[r2SCAN+U] CsW₂Cl₇ [P4₂/mmc]: volume of the conventional unit cell (20 atoms) = 531.8 Å³
[PET-MAD-S 1.6 (machine-learned potential)] CsBrCl₂ (cesium dichlorobromide) [R3̄m]: cell volume (hexagonal axes, Z = 3) = 402.6 Å³, volume per atom = 33.55 Å³
[r²SCAN] Si₄CSn₃ [Pmm2]: unit cell volume (Z = 1) = 175.7 Å³
[PET-MAD-S 1.6 (machine-learned potential)] ZrC (zirconium carbide) [P6₃mc]: cell volume = 523.9 Å³, number of atoms in the cell = 32, volume per atom = 16.37 Å³
[r²SCAN] Hf₃TaOs₂N [Fd3̄m]: volume of the unit cell = 1812 Å³, number of atoms in the cell = 112
[GGA-PBE] SnO₂ (tin dioxide) [P3₂21]: cell volume V (Z = 3) = 164.8 Å³
[GGA-PBEsol] CsRbSnBr₃I₃ [C2]: cell volume = 695.8 Å³, number of formula units Z = 2
[r²SCAN] ZnAuF₃ [P4₂/mmc]: cell volume = 170.8 Å³, number of atoms in the cell = 10